Calculated properties

Formula & Symmetry & System & Functional & Remark & Result \\
\hline
CoNi$_2$Ga & P4/mmm & (001) plane strained biaxially by -3%, remaining dimensions unchanged & SevenNet-l3i5 (machine-learned potential) & without LO-TO splitting & highest zone-center phonon 320 cm⁻¹ \\
Ti$_3$VTe$_8$ (0001) & R$\bar{3}$m & terminated by 4 Te over Ti$_3$V & r2SCAN+rVV10 & - & work function 5.13 eV \\
Y$_2$Fe$_3$CoSi$_4$ & P$\bar{4}$m2 & - & r2SCAN & - & shear modulus 81.6 GPa; Young's modulus 201 GPa; Poisson ratio 0.23; density 5.67 g/cm³; hydrostatic bulk modulus 125 GPa; universal anisotropy index 0.21 \\
LiSr$_2$CoN$_2$ & P4$_2$/mnm & - & r2SCAN & - & mean Bader charge (Li) 0.86 e; mean Bader charge (Sr) 1.39 e; mean Bader charge (Co) -0.01 e; mean Bader charge (N) -1.82 e \\